First-principles data

[r2SCAN+rVV10] P63/mmc ZrNi3(0001) on Fm-3m Au(111): ideal work of separation (W_sep) = 3.23 J m-2, shortest nearest-neighbour distance across the interface = 2.50 angstrom, work function difference (ZrNi3 minus Au) = -0.625 eV
[r2SCAN+rVV10] cubic SnF3(100)/cubic YNiBi(100): ideal work of separation (W_sep) = 1.01 J m-2, shortest nearest-neighbour distance across the interface = 2.26 angstrom, interface dipole barrier = 1.04 eV
[r2SCAN+rVV10] hexagonal close-packed Os(10-10)/hexagonal TiSe(10-10): ideal work of separation (W_sep) = 3.46 J m-2, shortest nearest-neighbour distance across the interface = 2.41 angstrom, work function difference (Os minus TiSe) = 1.26 eV
[r2SCAN+rVV10] Cu3Au(111) on YVO4(110) (zircon structure) (remark: this method failed a lab check: a work of adhesion's change between two substrates): separation work = 0.61 J m-2, work of adhesion Wad (at most 2γ_metal) = 0.61 J m-2, contact angle (CA) = 129 °